Simulation summary

AuSc2NpO8 (C2/m) was studied in r2SCAN shifted to the HSE06 gap, where its n(589 nm) at 26° from the a axis equals 2.17, its refractive index n for 589 nm light polarised at 33° to the c axis equals 2.44 and its RI at 589 nm (along b) equals 2.48.

Within r2SCAN shifted to the HSE06 gap, AgRuF5 (C2/c) is found to have a RI at 589 nm (along b) of 1.90, a refractive index n for 589 nm light polarised at 11° to the c axis of 1.92 and a n(589 nm) at 33° from the a axis of 2.09.

B5H9 (I4mm) was studied in r2SCAN+rVV10 shifted to the HSE06 gap, where its index of refraction at 589 nm for light polarized perpendicular to the c-axis equals 1.68 and its n (E ∥ c, λ = 589 nm) equals 1.63.

RbNdBeF6 (P21/m) was studied in r2SCAN shifted to the HSE06 gap, where its refractive index n for 589 nm light polarised at 55° to the c axis equals 1.46, its n(589 nm) at 32° from the a axis equals 1.47 and its RI at 589 nm (along b) equals 1.47.

Within r2SCAN+rVV10 shifted to the HSE06 gap, Cs4Re6S13 (C2/c) is found to have a RI at 589 nm (along b) of 2.88, a n(589 nm) at 12° from the a axis of 2.96 and a refractive index n for 589 nm light polarised at 23° to the c axis of 3.03.

Within r2SCAN+rVV10 shifted to the HSE06 gap, RbLuTe2 (P63/mmc) is found to have an index of refraction at 589 nm for light polarized perpendicular to the c-axis of 2.78 and a n (E ∥ c, λ = 589 nm) of 2.57.

Rb2SrCaAs2 (P-4m2) was studied in r2SCAN+rVV10 shifted to the HSE06 gap, where its index of refraction at 589 nm for light polarized perpendicular to the c-axis equals 2.76 and its n (E ∥ c, λ = 589 nm) equals 2.73.

NiCo2AsO6 (R3) was studied in r2SCAN+U shifted to the HSE06 gap, where its index of refraction at 589 nm for light polarized perpendicular to the c-axis equals 2.27 and its n (E ∥ c, λ = 589 nm) equals 2.20.

Within r2SCAN+rVV10 shifted to the HSE06 gap, Cs2AcScTe4 (P2/m) is found to have an index of refraction at 589 nm for light polarized perpendicular to the ab-plane of 2.65, a RI at 589 nm (along b) of 2.94 and a na(589 nm) of 2.97.

Ba8Al10O5(BO3)12 (P-1) was studied in r2SCAN shifted to the HSE06 gap, where its refractive index n for 589 nm light polarised at 45° to the c axis equals 1.63, its n(589 nm) at 31° from the a axis equals 1.66 and its RI at 589 nm (vibration direction 14° from b) equals 1.68.

Within r2SCAN+rVV10 shifted to the HSE06 gap, YNpBr6 (C2) is found to have a n (λ = 589 nm, E nearly ⊥ ab) of 1.83, a RI at 589 nm (along b) of 1.88 and a n(589 nm) at 4° from the a axis of 1.91.

Within r2SCAN+rVV10 shifted to the HSE06 gap, GeAsP (C2) is found to have a refractive index n for 589 nm light polarised at 21° to the c axis of 3.36, a RI at 589 nm (along b) of 3.37 and a n(589 nm) at 41° from the a axis of 3.68.

YIn2IO8 (Cmmm) was studied in r2SCAN shifted to the HSE06 gap, where its na(589 nm) equals 2.06, its RI at 589 nm (along b) equals 2.03 and its n (E ∥ c, λ = 589 nm) equals 2.07.

CuScSe2 (Pnma) was studied in r2SCAN shifted to the HSE06 gap, where its na(589 nm) equals 3.54, its RI at 589 nm (along b) equals 3.85 and its n (E ∥ c, λ = 589 nm) equals 3.83.

HfTiCl6 (P-31c) was studied in r2SCAN+U+rVV10 shifted to the HSE06 gap, where its index of refraction at 589 nm for light polarized perpendicular to the c-axis equals 2.29 and its n (E ∥ c, λ = 589 nm) equals 1.93.

Within r2SCAN shifted to the HSE06 gap, Cu2O(SeO4) (C2/m) is found to have a refractive index n for 589 nm light polarised at 9° to the c axis of 1.99, a RI at 589 nm (along b) of 2.06 and an index of refraction at 589 nm approximately perpendicular to the bc-plane of 2.13.

PuSnBr5 (P21/m) was studied in r2SCAN+rVV10 shifted to the HSE06 gap, where its n(589 nm) at 34° from the a axis equals 2.06, its refractive index n for 589 nm light polarised at 34° to the c axis equals 2.14 and its RI at 589 nm (along b) equals 2.17.

Within r2SCAN shifted to the HSE06 gap, AgRhSe2 (C2/m) is found to have an index of refraction at 589 nm approximately perpendicular to the bc-plane of 3.19, a refractive index n for 589 nm light polarised at 4° to the c axis of 4.72 and a RI at 589 nm (along b) of 4.80.

Within r2SCAN+rVV10 shifted to the HSE06 gap, RbCu2HfCl8 (P-1) is found to have a refractive index n for 589 nm light polarised at 13° to the c axis of 1.68, a RI at 589 nm (vibration direction 27° from b) of 1.73 and an index of refraction at 589 nm approximately perpendicular to the bc-plane of 1.88.

Rb3La2YS6 (C2/m) was studied in r2SCAN+rVV10 shifted to the HSE06 gap, where its index of refraction at 589 nm for light polarized perpendicular to the ab-plane equals 2.14, its RI at 589 nm (along b) equals 2.26 and its na(589 nm) equals 2.26.

CoTiTaO6 (P42nm) was studied in r2SCAN+U shifted to the HSE06 gap, where its index of refraction at 589 nm for light polarized perpendicular to the c-axis equals 2.45 and its n (E ∥ c, λ = 589 nm) equals 2.62.

Within r2SCAN shifted to the HSE06 gap, Cs3K2CeF9 (P-3m1) is found to have an index of refraction at 589 nm for light polarized perpendicular to the c-axis of 1.47 and a n (E ∥ c, λ = 589 nm) of 1.49.

Within r2SCAN+U shifted to the HSE06 gap, Sr2ScCrO6 (C2/m) is found to have a refractive index n for 589 nm light polarised at 15° to the c axis of 2.00, a RI at 589 nm (along b) of 2.04 and a n(589 nm) at 51° from the a axis of 2.57.

Within r2SCAN shifted to the HSE06 gap, NaBiO2 (C2/c) is found to have a RI at 589 nm (along b) of 2.26, a refractive index n for 589 nm light polarised at 48° to the c axis of 2.38 and a n(589 nm) at 10° from the a axis of 2.40.